DFT-r2SCAN gives intermetallic CoNi₂Pt (space group Pmm2, orthorhombic) a Co local moment of 2.12 Bohr magnetons and a Pt local moment of 0.37 Bohr magnetons.
r²SCAN+rVV10 shifted to the HSE06 gap predicts that C7H4FeN3O2S2 (space group P-1) has an index of refraction at 589 nm along a principal axis tilted 35° from a of 1.86, a refractive index n for 589 nm light polarised at 53° to the c axis of 2.11 and a RI at 589 nm (vibration direction 24° from b) of 2.54.
r²SCAN+rVV10 with HSE06 band edges predicts that WTeSe/GaS bilayer (remark: this method failed a lab check: barrier for holes) has a valence band discontinuity ΔEv (positive if higher in GaS) of -1.431 eV.
DFT-r2SCAN gives CaZnAsF (space group P4/nmm) a wavenumber of the lowest-lying optical phonon at the Brillouin zone centre (negative if imaginary) of 78.86 cm-1, a direction-averaged lattice contribution to the thermal conductivity at room temperature of 3.764 W/m·K, an in-plane (⊥ c) lattice thermal conductivity at room temperature of 4.407 W/m·K and a lattice thermal conductivity (κxx + κyy + κzz)/3 at room temperature with one isotope per element of 3.795 W/m·K.
r²SCAN+U predicts that Ce2Ge3O9 (space group P-1) has an E(VB) − E(VB−1) in the spin channel of the valence-band maximum of 0.01 eV and an energy distance to the opposite-spin VBM of 2.66 eV.
BEEF-vdW gives ZrTiCo₂Ni₂Zn₂ (space group P4̄m2, tetragonal) (remark: doubtful: it includes the strain energy of another functional's geometry) a mixing energy relative to TiCoNiZn and ZrCoNiZn in the I4̄m2 structure of 5.912 meV/atom.
DFT-r2SCAN gives intermetallic LaYInAl (space group P4mm, tetragonal) a first-neighbor distance r(Y–Al) of 3.15 Å, a first-neighbor distance r(Y–In) of 3.21 Å and a first-neighbor distance r(La–Al) of 3.33 Å.
r²SCAN+rVV10 gives Y5GeBi4 (space group I4/m) a computed Eg (with SOC) of 0.00 eV.
r²SCAN + SOC gives intermetallic Ni₃Cu₂ (space group R3̄m, rhombohedral) an anisotropy constant K of -0.48 MJ/m³, a magnetic anisotropy energy (MAE) of -0.055 meV per magnetic atom and a magnetic polarization J (spin only) of 0.33 T.
DFT-r2SCAN predicts that intermetallic Ti₂Co₂Sn (space group R3̄m, rhombohedral) has a 450 nm reflectance of 56 %, a 550 nm reflectance of 53 %, a 633 nm reflectance of 55 % and a 650 nm reflectance of 56 %.
DFT-r2SCAN gives scandium zirconium nitride (Sc₅ZrN₄) (space group C2/m, monoclinic) a number of 3d electrons per scandium atom in filled states of 1.6, a Sc 3d-band center vs. EF (occupied states) of -2.58 eV, a number of 4d electrons per zirconium atom in filled states of 2.4, a Zr 4d-band center vs. EF (occupied states) of -3.75 eV, a number of 2p electrons per nitrogen atom in filled states of 4.2 and a N 2p-band center vs. EF (occupied states) of -4.45 eV.
DFT-r2SCAN gives potassium lanthanum silicide (KLaSi) (space group Pmmn, orthorhombic) an average volume per atom of 42.2 Å3/atom.
DFT-HSE06 predicts that intermetallic NbRhSn (space group F4̄3m, cubic) has a computed Eg^dir of 1.569 eV.
r²SCAN shifted to the HSE06 gap gives lithium praseodymium oxide (LiPrO₂) (space group P2₁/c, monoclinic) (remark: 4f levels left out) an energy at which direct absorption first reaches 1 per micrometre of 5.48 eV, a computed absorption onset energy minus bandgap of 0.53 eV, an energy at which direct absorption first reaches 10 per micrometre of 5.90 eV, an α at 589 nm (direct transitions only) of 0.00 per μm and a theoretical maximum power conversion efficiency of a 0.5 μm thick solar cell from direct absorption of 0.0 %.
DFT-r2SCAN predicts that intermetallic Ca₂Mg₆Zn (space group C2/m, monoclinic) has a small-sphere absorption in water over the 400–700 nm range of 19 μm²/μm³ and a small-sphere absorption in water over the 700–1350 nm range of 2.5 μm²/μm³.
r²SCAN, intrinsic part, bands filled at 300 K gives thorium bismuth antimonide (ThBiSb) (space group Pnma, orthorhombic) a collinear spin Hall conductivity from r2SCAN with spins parallel to the spin current of 65 ħ/e S/cm and an intrinsic spin Hall conductivity calculated with r²SCAN of 29 ħ/e S/cm.